Computed values

When AlI2O6F [No. 100] is calculated with r²SCAN, the unit cell volume is 294.2 Å³, the number of atoms in the cell is 20 and the volume per atom is 14.71 Å³. When AlPdCaGe [No. 160] is calculated with GGA-PBEsol, the unit cell volume (hexagonal axes) is 245.0 Å³ and the number of atoms in the cell is 12. When InMg2AgTe4 [No. 111] is calculated with r²SCAN, the unit cell volume (8 atoms) is 271.4 Å³. When Ag2HgSnSe4 [I-42m] is calculated with r2SCAN+rVV10, the unit cell volume is 442.7 Å³ and the number of formula units Z is 2. When Sc4SeTe5 [No. 166] is calculated with rVV10, the unit cell volume (hexagonal axes) is 878.9 Å³ and the number of atoms in the cell is 30. When Y10CdAg [I4/mmm] is calculated with r²SCAN, the unit cell volume (24 atoms) is 735.9 Å³. When C10H18Br2N4S2Sn [No. 2] is calculated with r2SCAN+D3(BJ), the unit cell volume (Z = 1) is 411.7 Å³ and the volume per atom is 11.13 Å³. When SnScBiO5 [No. 14] is calculated with r2SCAN+rVV10, the unit cell volume (Z = 4) is 409.3 Å³.